At the r2SCAN level, Ag₄Au₃Ge (space group Immm) shows an E_above_hull of 115 meV atom⁻¹, an energy of cohesion of 3.15 eV atom⁻¹, a density of states at the Fermi level of 0.30 per eV per atom, a bare Sommerfeld coefficient of 5.60 mJ/(mol K²), a ρ of 12.93 g/cc and an E_form (SOC) of 0.053 eV atom⁻¹.

At the r2SCAN level, Li₆Zr₂O₇ (space group C2/c) shows a phonon entropy at 50 K of 9 J/(mol K), a phonon entropy at 100 K of 45 J/(mol K), a phonon entropy at 200 K of 152 J/(mol K), a phonon entropy at 298 K of 252 J/(mol K), a phonon entropy at 600 K of 477 J/(mol K) and a phonon entropy at 1000 K of 658 J/(mol K).